At the HSE06 level, PtI2Br (space group C2/c) (-2% biaxial strain in the (001) plane) shows a longest distance from I to its first shell of neighbours of 3.333 Å.